r2SCAN, against HSE06's band edges gives interstitial Ga in corundum-type Nb<sub>2</sub>Mg<sub>4</sub>O<sub>9</sub> a defect's donor level, below the conduction-band bottom of 0.99 eV, a defect's acceptor level, above the valence-band top of 4.42 eV and a defect's deepest level, from the nearer band edge of 1.41 eV.
r²SCAN predicts that La3Rh2In4 (P-6) has an electrons per atom (filled shells, In 5s) of 1.1, a band centre from the Fermi level (filled shells, In 5s) of -5.56 eV, an electrons per atom (filled shells, In 5p) of 2.0 and a band centre from the Fermi level (filled shells, In 5p) of -2.14 eV.
r2SCAN+rVV10 predicts that La<sub>6</sub>SbSe<sub>3</sub>S<sub>2</sub> (No. 12) has a formation energy of -2.19 eV/atom.
r2SCAN+rVV10 gives AlGaMgSe<sub>4</sub> (No. 82) a distance to the next valence band of 0.01 eV.
r2SCAN+rVV10 with HSE06 band edges gives HfS<sub>2</sub> (No. 166) a n type limit below conduction band of -1.22 eV.
r2SCAN+rVV10 gives C<sub>16</sub>H<sub>12</sub>N<sub>2</sub>O<sub>2</sub> (No. 14) an energy above hull of 205 meV/atom, a cohesive energy of 5.32 eV/atom and a density of 1.54 g/cm³.
r²SCAN predicts that Mn substituting for Al, Ga or In at the In<sub>0.5</sub>Al<sub>0.5</sub>As/In<sub>0.5</sub>Ga<sub>0.5</sub>As(001) interface (sheet concentration of 1.44×10¹⁴ atoms/cm²) has a segregation energy (from the interior of In0.5Ga0.5As) of 0.02 eV, a segregation energy (from the interior of In0.5Al0.5As) of -0.10 eV and a partition energy (inside In0.5Al0.5As less inside In0.5Ga0.5As) of 0.12 eV.
r²SCAN gives LiFeP (P4/nmm) a magnetic moment of 0.00 μB/atom.
r²SCAN gives BiMgO<sub>5</sub>P (No. 14) a density of 5.66 g/cm³, an energy above competing phases of -22 meV/atom and a cohesive energy of 5.05 eV/atom.
r2SCAN+U gives K2FeAlO4 (Pca21) a shear modulus of 32 GPa and a Young's modulus of 83 GPa.
r2SCAN+rVV10 gives Cu(IO3)(OH) (Pnma) (at 300 K) a frequency below which heat is carried (50%) of 55 cm-1 and a frequency below which heat is carried (90%) of 158 cm-1.
r²SCAN predicts that Pd4Au3Sn (I4/mmm) has a resistivity times mean free path along worst axis of 13.3 ×10⁻¹⁶ Ω m².
r2SCAN+rVV10 predicts that NiY<sub>5</sub>Sb<sub>2</sub> (No. 62) has a formation energy of -0.86 eV/atom.
r2SCAN+rVV10 predicts that CrZnCs<sub>2</sub>S<sub>4</sub> (No. 70) has an electron mass (along a) of 3.4 m_e and an electron mass (along b) of 7.1 m_e.
r2SCAN with HSE06 band edges gives Si on P's site in α-ZnP2 (P43212) (site 8b at 0.18 0.7 0.44, in the growth that favours it most) (remark: further charges may be stable) a formation energy with Fermi level in mid gap of 1.40 eV.
r2SCAN+U+rVV10 gives VPbKCl<sub>6</sub> (No. 149) a mean Bader basin volume (K) of 21.7 Å³, a mean Bader basin volume (Pb) of 24.6 Å³, a mean Bader basin volume (V) of 9.4 Å³ and a mean Bader basin volume (Cl) of 33.1 Å³.